DFT results

We ran DFT-r2SCAN on barium monosilicide (BaSi) (space group Pnma) and found that its resistivity times mean free path along worst axis is 138 ×10⁻¹⁶ Ω m².
We ran DFT-r2SCAN on Ga<sub>2</sub>NiHf (space group Cmcm) and found that its resistivity times mean free path along worst axis is 22.5 ×10⁻¹⁶ Ω m².
We ran DFT-r2SCAN on YZn5 (space group P63/mmc) and found that its resistivity times mean free path along worst axis is 29.5 ×10⁻¹⁶ Ω m².
When Zn<sub>3</sub>CuLa<sub>4</sub> (space group P4/mmm) is calculated with DFT-r2SCAN, the resistivity times mean free path along worst axis is 24.6 ×10⁻¹⁶ Ω m².
We ran DFT-r2SCAN on Ga<sub>2</sub>SrGe (space group Pnma) and found that its resistivity times mean free path along worst axis is 84.6 ×10⁻¹⁶ Ω m².
We ran DFT-r2SCAN on Co<sub>4</sub>TiSc<sub>3</sub> (space group P4/mmm) and found that its resistivity times mean free path along worst axis is 16.5 ×10⁻¹⁶ Ω m² and its spin polarisation of current is 56 %.
When Ga<sub>3</sub>Nb<sub>2</sub>Ge (space group C2/m) is calculated with DFT-r2SCAN, the resistivity times mean free path along worst axis is 44.8 ×10⁻¹⁶ Ω m².
We ran DFT-r2SCAN on PtGe (space group C2/m) and found that its resistivity times mean free path along worst axis is 29.3 ×10⁻¹⁶ Ω m².
When NiRh3Ir12 (space group P4/mmm) is calculated with DFT-r2SCAN, the resistivity times mean free path along worst axis is 7.34 ×10⁻¹⁶ Ω m² and the spin polarisation of current is -21 %.
We ran DFT-r2SCAN on Zn<sub>5</sub>PdTi<sub>4</sub> (space group P4/mmm) and found that its resistivity times mean free path along worst axis is 77.5 ×10⁻¹⁶ Ω m².
We ran DFT-r2SCAN on Ga<sub>9</sub>Fe<sub>13</sub> (space group C2/m) and found that its resistivity times mean free path along worst axis is 20.2 ×10⁻¹⁶ Ω m² and its spin polarisation of current is 88 %.
We ran DFT-r2SCAN on NiAsTe (space group P2<sub>1</sub>/c) and found that its resistivity times mean free path along worst axis is 21.3 ×10⁻¹⁶ Ω m².
When Sn<sub>2</sub>Hg<sub>2</sub>Sr (space group C2/m) is calculated with DFT-r2SCAN, the resistivity times mean free path along worst axis is 52.4 ×10⁻¹⁶ Ω m².
When Nb4B3C2 (space group Cmcm) is calculated with DFT-r2SCAN, the resistivity times mean free path along worst axis is 69.1 ×10⁻¹⁶ Ω m².
When AgCu<sub>3</sub> (space group C2/m) is calculated with DFT-r2SCAN, the resistivity times mean free path along worst axis is 7.77 ×10⁻¹⁶ Ω m².
When Sr3Pd3Zn8 (space group Immm) is calculated with DFT-r2SCAN, the resistivity times mean free path along worst axis is 26.3 ×10⁻¹⁶ Ω m².
When Sn<sub>2</sub>Mn<sub>3</sub>Ge (space group P6/mmm) is calculated with DFT-r2SCAN, the resistivity times mean free path along worst axis is 21.6 ×10⁻¹⁶ Ω m² and the spin polarisation of current is 24 %.
We ran DFT-r2SCAN on Ti<sub>4</sub>AgS<sub>8</sub> (space group R-3m) and found that its resistivity times mean free path along worst axis is 424 ×10⁻¹⁶ Ω m².
When MnFeCo2 (space group Imm2) is calculated with DFT-r2SCAN, the resistivity times mean free path along worst axis is 13.6 ×10⁻¹⁶ Ω m² and the spin polarisation of current is 67 %.
When ErMn6Ge6 (space group P6/mmm) is calculated with DFT-r2SCAN, the resistivity times mean free path along worst axis is 93.6 ×10⁻¹⁶ Ω m².
We ran DFT-r2SCAN on Sc<sub>3</sub>YLa (space group C2/m) and found that its resistivity times mean free path along worst axis is 34.6 ×10⁻¹⁶ Ω m² and its spin polarisation of current is 9 %.
When Zn<sub>3</sub>Pd<sub>4</sub>Sc (space group R-3m) is calculated with DFT-r2SCAN, the resistivity times mean free path along worst axis is 12.4 ×10⁻¹⁶ Ω m².
When Zn<sub>2</sub>Rh<sub>3</sub>Ta (space group P4/mmm) is calculated with DFT-r2SCAN, the resistivity times mean free path along worst axis is 39.5 ×10⁻¹⁶ Ω m².
We ran DFT-r2SCAN on Ga<sub>4</sub>Au<sub>4</sub>Sr (space group P4<sub>2</sub>/nmc) and found that its resistivity times mean free path along worst axis is 22.9 ×10⁻¹⁶ Ω m².
When IrPt2Ag (space group R-3m) is calculated with DFT-r2SCAN, the resistivity times mean free path along worst axis is 21.0 ×10⁻¹⁶ Ω m².
When Ru<sub>2</sub>BaSi<sub>2</sub> (space group Fddd) is calculated with DFT-r2SCAN, the resistivity times mean free path along worst axis is 76.8 ×10⁻¹⁶ Ω m².
We ran r2SCAN+rVV10 on Tb<sub>5</sub>Sb<sub>3</sub> (space group P6<sub>3</sub>/mcm) and found that its resistivity times mean free path along worst axis is 34.1 ×10⁻¹⁶ Ω m².
We ran DFT-r2SCAN on Sc<sub>6</sub>GeTe<sub>3</sub>S<sub>2</sub> (space group C2/m) and found that its resistivity times mean free path along worst axis is 48.8 ×10⁻¹⁶ Ω m².
When CoCr<sub>5</sub>V<sub>6</sub> (space group Immm) is calculated with DFT-r2SCAN, the resistivity times mean free path along worst axis is 13.1 ×10⁻¹⁶ Ω m² and the spin polarisation of current is -31 %.
We ran r2SCAN+rVV10 on Sr2SbAs2 (space group P4/mbm) and found that its resistivity times mean free path along worst axis is 31.3 ×10⁻¹⁶ Ω m².
When Ga<sub>5</sub>Pt<sub>2</sub>La (space group Immm) is calculated with DFT-r2SCAN, the resistivity times mean free path along worst axis is 22.8 ×10⁻¹⁶ Ω m².
When InAs<sub>3</sub> (space group R-3m) is calculated with DFT-r2SCAN, the resistivity times mean free path along worst axis is 61.9 ×10⁻¹⁶ Ω m².